Computed values

formula, space group, method, remark, result
NaSc(CO3)2, #115, r2SCAN, -, magnetic moment per formula unit 0.00 μB
zircon-type HfSiO4, -, r2SCAN, -, net magnetic moment 0.00 μB per formula unit
SnIrSe, #14, r2SCAN, -, magnetic moment 0.00 μB per formula unit
TiMoCu, #216, r2SCAN, another spin order may be lower, total spin moment per formula unit 3.00 μB
K2InCl3, #65, r²SCAN+rVV10, -, net magnetic moment 0.00 μB/formula unit
β-PbO2, P42/mnm, r²SCAN+U, -, total spin moment 0.00 μB per formula unit
alpha-Cu3V2O8, P-1, r2SCAN, -, net magnetic moment 0.00 μB per formula unit
CaY3Rh8, #160, r2SCAN, -, magnetic moment per formula unit 0.00 μB
CuV2O5, #1, r2SCAN, -, magnetic moment per formula unit 0.00 μB
LaGd7Mo12O48, Cm, r2SCAN, the magnetic order is undecided, total magnetic moment per formula unit 7.00 μB
VSnNbS6, R3, LDA, -, net magnetic moment per f.u. 0.00 μB
Ag2CdSnTe2Se2, #1, r²SCAN+rVV10, -, net magnetic moment 0.00 μB/formula unit